Calculated properties

wakefieldite (VYO4) | r2SCAN | wavenumber of the most intense infrared band: 793 cm^-1 | maximum IR mode intensity: 2795 km/mol | total infrared absorption intensity: 5826 km/mol | highest longitudinal-optic (LO) polar mode frequency: 968 cm^-1
orthorhombic VScO4 (space group Cmcm), hole transport | r²SCAN+SOC | maximum PF/τ at 300 K: 22 ×10¹⁰ W/(m K² s) | maximum PF/τ at 600 K: 40 ×10¹⁰ W/(m K² s) | maximum PF/τ at 900 K: 49 ×10¹⁰ W/(m K² s)
K4MnRu4(CO3)8·8H2O (space group P-1) | r²SCAN+SOC | anisotropy constant K: 0.65 MJ/m³ | magnetocrystalline energy: 0.57 meV per magnetic atom | spin magnetization: 0.18 T
cubic AlPtSi (space group F-43m) | r2SCAN | wavenumber of the lowest-lying optical phonon at the Brillouin zone centre (negative if imaginary): 246.4 cm^-1
RbNaTl2Br8 (space group I-4) | r²SCAN+rVV10 | 4p orbital population per Rb atom (occupied states): 6.0 | rubidium 4p band centre (filled states only, valence band top at zero): -8.78 eV | 6s orbital population per Tl atom (occupied states): 1.1 | thallium 6s band centre (filled states only, valence band top at zero): -5.69 eV | 6p orbital population per Tl atom (occupied states): 1.4 | 4p orbital population per Br atom (occupied states): 5.4
hexagonal PdHfAs (space group P-62m) | r2SCAN | rms atomic displacement of hafnium per Cartesian direction at 298 K: 0.084 Å | rms atomic displacement of palladium per Cartesian direction at 298 K: 0.092 Å | rms atomic displacement of arsenic per Cartesian direction at 298 K: 0.079 Å
monoclinic Pd5B2 (space group C2/c), V_B^{×} center, B-rich | r2SCAN | energy of formation with atoms fixed at their unrelaxed positions: 0.98 eV | change in total magnetization: 0.0 Bohr magnetons
tetragonal PdCoTiZr (space group P4mm) | r²SCAN+SOC | Co orbital magnetic moment (spin quantization axis along a): 0.042 Bohr magnetons | Pd orbital magnetic moment (spin quantization axis along a): 0.006 Bohr magnetons
orthorhombic Ca2Ge | HSE06+SOC | σa/τ (undoped, 600 K): 0.0046 ×10¹⁸ per Ω m s | σa/τ (undoped, 900 K): 0.091 ×10¹⁸ per Ω m s | intrinsic b-axis conductivity normalised by the relaxation time τ at 600 K: 0.0045 ×10¹⁸ per Ω m s | intrinsic b-axis conductivity normalised by the relaxation time τ at 900 K: 0.086 ×10¹⁸ per Ω m s | ratio of c-axis electrical conductivity to relaxation time at 600 K without doping: 0.0016 ×10¹⁸ per Ω m s | ratio of c-axis electrical conductivity to relaxation time at 900 K without doping: 0.040 ×10¹⁸ per Ω m s
tetragonal Ru2CsAs2(001) (space group I4/mmm) | r2SCAN | workfunction: 1.0 eV
Nb2O2(SO4)3 (space group Pna21), interstitial Cu | r²SCAN with HSE06 band edges (remark: further charges may be stable) | no. of unpaired electrons for defect charge +3: 0.00 | no. of unpaired electrons for defect charge +2: 1 | no. of unpaired electrons for defect charge +1: 0.00 | no. of unpaired electrons for defect charge 0: 1
monoclinic Nb3Ta2Te4 (space group Cm) | r2SCAN (remark: doubtful: it relaxed to a cell whose proportions differ from the given one's by over 8%) | average volume per atom: 24 Å³ per atom